## C4H10N2O10Zn (100) (C2/c), O-terminated, with 2 H beneath, from the bulk band edges
HSE06 hybrid DFT results
surface electron affinity: 2.86 eV

## HfZrSnO6 (P3m1)
MACE-MPA-0 (machine-learned potential) results
volume: 11.2 Å³ per atom

## In3Al2N4Sb (R3m)
r2SCAN meta-GGA results
energy of formation: -0.43 eV per atom

## LaCo2GeN (Cmcm)
r2SCAN meta-GGA results
largest atomic moment: 1.32 μB
magnetisation: 0.00 T
size of the spin polarisation at Fermi level: 0.00 %
lead of parallel spins over the best other order: -21 meV per magnetic atom

## Cd(OH)Cl (R-3m)
r2SCAN+rVV10 results
density: 4.46 g/cm³
energy above competing phases: 81 meV/atom
cohesive energy: 3.21 eV/atom
states at Fermi level: 0.12 per eV per atom

## Zr3CuO (Cmcm)
r2SCAN meta-GGA results
field gradient Vzz (Cu): 5.12 ×10²¹ V/m²
field gradient's asymmetry (Cu): 0.83
quadrupole coupling size (Cu): 27.2 MHz
highest NQR line (Cu): 15.1 MHz
field gradient Vzz (O): -0.61 ×10²¹ V/m²
field gradient's asymmetry (O): 0.91

## Sc5Rh (C2/m)
r2SCAN meta-GGA results
resistivity times mean free path along worst axis: 57.8 ×10⁻¹⁶ Ω m²

## ScAgZn11 (C2/m)
r2SCAN meta-GGA results
resistivity times mean free path along worst axis: 16.1 ×10⁻¹⁶ Ω m²